{"formula": "crystalline Ta3WN4 on top of a-HfO2, interfacial oxygen 7 nm⁻²", "xc": "DFT (r2SCAN)", "remark": "a learned potential made the glass; this method failed its lab check", "effective work function [eV]": 5.196}